First-principles data

La5YCu6 (Immm) | DFT (r2SCAN) | bare intraband plasma frequency ħω_p: 4.28 eV | lowest of the three principal unscreened plasma energies: 4.15 eV | lowest-energy plasmon: 11.55 eV | localized surface plasmon resonance quality factor −ε1/ε2 at 633 nm: 0.16 | fraction of incident sunlight absorbed by an opaque specimen: 41 % | visible light transmittance of a 10 nm film: 31 %